Calculated properties

When BaNiGe (Cmce) is calculated with MACE-MPA-0 (machine-learned potential), the softest optical mode frequency at q = 0 (negative if unstable) is 40.99 1/cm.
We ran HSE06 + SOC on SrSnSe₂ (Cm) and found that its intrinsic electron or hole concentration at room temperature is 2.9e+13 cm^-3, its intrinsic electron or hole concentration at 600 K is 3.2e+16 cm^-3 and its intrinsic electron or hole concentration at 900 K is 4.8e+17 cm^-3.
We ran r2SCAN + SOC on holes in CsNdS2 (R-3m) and found that its maximum power factor per unit relaxation time (PF/τ) at room temperature is 12 ×10¹⁰ W/(m K² s), its maximum power factor per unit relaxation time (PF/τ) at 600 K is 35 ×10¹⁰ W/(m K² s) and its maximum power factor per unit relaxation time (PF/τ) at 900 K is 54 ×10¹⁰ W/(m K² s).
We ran DFT (r2SCAN) on rock-salt LaO (Fm-3m) and found that its mean Bader charge on lanthanum atoms is 1.49 e and its mean Bader charge on oxygen atoms is -1.49 e.
When GdSiTe3 (R-3) is calculated with r2SCAN+rVV10, the average volume per atom is 34 Å³ per atom.
When InAl₂Br₈ (C2/m) is calculated with r2SCAN+rVV10, the nearest-neighbour bond length d(Al–Br) is 2.26 Å and the nearest-neighbour bond length d(In–Br) is 2.91 Å.
We ran r2SCAN+D3(BJ) on AlBP₂ (Pmn2₁) and found that its average volume per atom is 16 Å³ per atom.
We ran r2SCAN with HSE06 band edges on S_Ga in ZnGa₂S₄ (P4̄2m) and found that its triple donor level (+3/+2) above Ev is 0.29 eV, its triple donor level (+3/+2) below Ec is 2.88 eV, its double donor level (+2/+1) above Ev is 0.58 eV, its double donor level (+2/+1) below Ec is 2.59 eV, its donor level (+1/0) above Ev is 0.93 eV and its donor level (+1/0) below Ec is 2.24 eV.
We ran DFT (r2SCAN) on ScTa₂C₃ (Immm) and found that its modulus of rigidity (G) is 217 GPa, its elastic modulus is 519 GPa, its lateral contraction ratio ν is 0.19, its density ρ is 10.8 g/cc, its bulk modulus B is 282 GPa and its universal anisotropy index A^U is 0.05.
We ran DFT (r2SCAN) on the 99Ru Mössbauer spectrum of LaRuPd2Al4 (R-3m) and found that its Ru isomer shift δ (vs. Ru metal) is -0.43 mm/s and its Ru quadrupole interaction eQV_zz is 0.03 mm/s.
When CuInTe₂(103) on a Si(100) substrate, fit 2 is calculated with r2SCAN+rVV10 with HSE06 band edges, the ΔEv (CuInTe₂ relative to Si) is 0.208 eV and the ΔEc (CuInTe₂ relative to Si) is -0.0768 eV.
We ran DFT (r2SCAN) on CrP₂O₈ (C2/c) and found that its magnetization M is 0.2 μ_B/atom.